Simulation summary

YCoGe₃ (I4mm) was studied in r2SCAN, where its ħω_p equals 3.54 eV, its root-mean-square Fermi velocity equals 5.29 ×10⁵ m/s, its ρ0λ product equals 21.7 ×10⁻¹⁶ Ω m², its lowest Drude plasma frequency equals 3.53 eV, its largest intraband plasma frequency equals 3.56 eV and its ρλ along the most favorable axis equals 18.9 ×10⁻¹⁶ Ω m². The (001) surface of BaPd2P2 (P4/mmm) (ending in half a plane of Ba over P) was studied in r2SCAN, where its E_vac − EF equals 1.43 eV.